orthorhombic SnIn3Ag2Zr2 (space group Fmmm) | HSE06 | volume of the unit cell 666.2 Å³ | number of atoms in the cell 32
triclinic Cd4AuAlB4F28 (space group P-1) | r²SCAN+rVV10 | cell volume V (Z = 1) 446.5 Å³ | volume per atom 11.75 Å³
hexagonal Ru3LaSi2 (space group P6/mmm) | PET-MAD-S 1.6 (machine-learned potential) | volume of the unit cell 100.0 Å³ | number of atoms in the cell 6 | volume per atom 16.67 Å³
Ag (space group R-3m) | PET-MAD-S 1.6 (machine-learned potential) | volume of the unit cell (hexagonal axes, 9 atoms) 157.2 Å³
PdInSn (space group Pnma) | r²SCAN | unit cell volume 265.6 Å³ | number of atoms in the cell 12
tetragonal BiLaOS2 (space group P4/nmm) | r²SCAN+rVV10 | unit cell volume (10 atoms) 227.1 Å³ | volume per atom 22.71 Å³
tetragonal Al2PAs (space group P-4m2) | r²SCAN | unit cell volume 86.55 Å³ | number of formula units Z 1
cubic Sb2Se3 (space group I-43d) | r²SCAN | volume of the conventional unit cell (Z = 8) 1422 Å³ | volume per atom 35.54 Å³
monoclinic Tm13Te20 (space group P2/m) | r²SCAN+rVV10 | unit cell volume (Z = 1) 1100 Å³
MgIr2Ge2 (space group Pmmn) | PET-MAD-S 1.6 (machine-learned potential) | cell volume V 163.5 Å³ | number of formula units Z 2
tetragonal SnGa2CdAs4 (space group I-42m) | PET-MAD-S 1.6 (machine-learned potential) | conventional cell volume (Z = 2) 408.5 Å³
orthorhombic Sn13C (space group Imm2) | PBEsol | unit cell volume 880.8 Å³ | number of atoms in the cell 28
hexagonal Ir6WNb (space group P-6m2) | r²SCAN | unit-cell volume (Z = 1) 117.0 Å³ | volume per atom 14.62 Å³
cubic AuRuSc2 (space group Fm-3m) | LAK | unit cell volume (16 atoms) 295.5 Å³
orthorhombic AuAgS (space group Cmcm) | PBEsol | cell volume V 238.4 Å³ | number of atoms in the cell 12 | volume per atom 19.87 Å³
cubic FeSi (space group Pm-3m) | LDA | unit cell volume (Z = 1) 20.09 Å³
monoclinic SnAgFrCl4F2 (space group C2) | r²SCAN | volume of the unit cell (18 atoms) 527.6 Å³
orthorhombic Ta2HfC2 (space group Immm) | PBEsol | unit cell volume 134.5 Å³ | number of atoms in the cell 10
CuAuTe2 (space group R-3m) | PBE | unit cell volume (hexagonal axes, Z = 3) 271.1 Å³ | volume per atom 22.59 Å³
trigonal VTaI6 (space group P-31m) | r²SCAN+rVV10 | cell volume V 285.4 Å³ | number of formula units Z 1 | volume per atom 35.68 Å³
monoclinic AcCaTeI3 (space group P21/m) | r²SCAN+rVV10 | unit-cell volume (12 atoms) 475.8 Å³
monoclinic WScO4 (space group C2/m) | r²SCAN | cell volume (Z = 4) 276.5 Å³
Zn2Al (space group P-3m1) | r²SCAN | unit cell volume 44.73 Å³ | number of formula units Z 1
hexagonal BaSe (space group P63/mmc) | LDA | cell volume 135.5 Å³ | number of formula units Z 2